Formula & Space group & Theory & Remark & Result \\
\hline
triclinic Li₃AlMo₂O₆(AsO₄)₂ & P1̄ & r²SCAN & - & elastic constant (C11) 164 GPa; elastic constant (C12) 50.3 GPa; elastic constant (C13) 46.3 GPa; elastic constant (C22) 173 GPa; elastic constant (C23) 62.0 GPa; elastic constant (C33) 178 GPa \\
monoclinic Sr₃Sc₂Bi₄ & C2/m & r2SCAN+rVV10 & - & elastic constant (C11) 45.9 GPa; elastic constant (C12) 24.9 GPa; elastic constant (C13) 13.8 GPa; elastic constant (C22) 58.1 GPa; elastic constant (C23) 17.8 GPa; elastic constant (C33) 43.3 GPa \\
hexagonal Co₅Zn & P6̄2m & r²SCAN & - & elastic constant (C11) 315 GPa; elastic constant (C12) 169 GPa; elastic constant (C13) 109 GPa; elastic constant (C33) 380 GPa; elastic constant (C44) 80.1 GPa \\
monoclinic CuGa₅S₈ & C2 & r²SCAN & - & elastic constant (C11) 103 GPa; elastic constant (C12) 39.7 GPa; elastic constant (C13) 11.3 GPa; elastic constant (C22) 81.9 GPa; elastic constant (C23) 39.3 GPa; elastic constant (C33) 103 GPa \\
trigonal ScAgAu₂Al₂ & P3̄m1 & r²SCAN & - & elastic constant (C11) 212 GPa; elastic constant (C12) 99.7 GPa; elastic constant (C13) 82.6 GPa; elastic constant (C33) 123 GPa; elastic constant (C44) 39.2 GPa; elastic constant (C14) 0.2 GPa \\
Li2Ti3O7 & P21/m & r²SCAN & - & elastic constant (C44) 75.1 GPa; elastic constant (C55) 65.2 GPa; elastic constant (C66) 46.7 GPa; elastic constant (C15) -8.3 GPa; elastic constant (C25) -4.3 GPa; elastic constant (C35) -27.5 GPa \\
orthorhombic MoO₂F₂ & Cmcm & r2SCAN+rVV10 & - & elastic constant (C44) 24.8 GPa; elastic constant (C55) 28.2 GPa; elastic constant (C66) 36.6 GPa \\
hexagonal SmRh₃Si₂ & P6/mmm & r²SCAN & - & elastic constant (C11) 325 GPa; elastic constant (C12) 87.8 GPa; elastic constant (C13) 125 GPa; elastic constant (C33) 383 GPa; elastic constant (C44) 97.5 GPa \\
YMg4Pd5 & P4/mmm & r²SCAN & - & elastic constant (C11) 109 GPa; elastic constant (C12) 83.1 GPa; elastic constant (C13) 94.5 GPa; elastic constant (C33) 134 GPa; elastic constant (C44) 48.6 GPa; elastic constant (C66) 54.3 GPa \\
monoclinic TaS₃ & - & r2SCAN+rVV10 & - & elastic constant (C46) 14.5 GPa \\
triclinic C₁₄H₁₄N₂S₃ & P1̄ & r2SCAN+rVV10 & - & elastic constant (C45) 0.3 GPa; elastic constant (C46) -0.5 GPa; elastic constant (C56) 0.1 GPa \\
GdSn3 & Pm-3m & r²SCAN & - & elastic constant (C11) 76.8 GPa; elastic constant (C12) 54.8 GPa; elastic constant (C44) 30.1 GPa \\
orthorhombic K₂PtSe₂ & Immm & r2SCAN+rVV10 & - & elastic constant (C44) 15.8 GPa; elastic constant (C55) 9.9 GPa; elastic constant (C66) 24.1 GPa \\
orthorhombic Y₃Ru₄Si₁₂ & Cmce & r²SCAN & - & elastic constant (C44) 97.4 GPa; elastic constant (C55) 98.1 GPa; elastic constant (C66) 95.6 GPa \\
Sr3Mg4Ga4 & Immm & r²SCAN & - & elastic constant (C44) 21.6 GPa; elastic constant (C55) 28.7 GPa; elastic constant (C66) 37.6 GPa \\
L10 CoPt & P4/mmm & r²SCAN & - & elastic constant (C11) 466 GPa; elastic constant (C12) 89.5 GPa; elastic constant (C13) 163 GPa; elastic constant (C33) 320 GPa; elastic constant (C44) 120 GPa; elastic constant (C66) 38.6 GPa \\
BiScO3 & P21/c & r²SCAN & - & elastic constant (C44) 44.9 GPa; elastic constant (C55) 58.3 GPa; elastic constant (C66) 60.7 GPa; elastic constant (C15) 14.7 GPa; elastic constant (C25) -8.1 GPa; elastic constant (C35) 1.9 GPa \\
orthorhombic CoCr₂SeS₃ & Imm2 & r²SCAN & - & elastic constant (C44) 51.3 GPa; elastic constant (C55) 53.0 GPa; elastic constant (C66) 34.4 GPa \\
monoclinic Na₃HoCl₆ & P2₁/c & r2SCAN+rVV10 & - & elastic constant (C44) 11.4 GPa; elastic constant (C55) 9.3 GPa; elastic constant (C66) 15.7 GPa; elastic constant (C15) -1.1 GPa; elastic constant (C25) 0.0 GPa; elastic constant (C35) 3.6 GPa \\
Y2AuZn4Ga3 & P-4m2 & r²SCAN & - & elastic constant (C11) 144 GPa; elastic constant (C12) 48.0 GPa; elastic constant (C13) 76.0 GPa; elastic constant (C33) 144 GPa; elastic constant (C44) 44.2 GPa; elastic constant (C66) 41.6 GPa \\
orthorhombic UMoC₂ & Pnma & r²SCAN & - & elastic constant (C44) 144 GPa; elastic constant (C55) 167 GPa; elastic constant (C66) 144 GPa \\
monoclinic Mg(BF₄)₂ & C2/m & r2SCAN+rVV10 & - & elastic constant (C46) -18.6 GPa \\
tetragonal MgRuSn & P4/nmm & r²SCAN & - & elastic constant (C11) 152 GPa; elastic constant (C12) 31.5 GPa; elastic constant (C13) 55.0 GPa; elastic constant (C33) 142 GPa; elastic constant (C44) 18.1 GPa; elastic constant (C66) 58.8 GPa \\
monoclinic Ca₈MgPd₂ & C2/m & r²SCAN & elastically unstable & elastic constant (C46) 1.5 GPa \\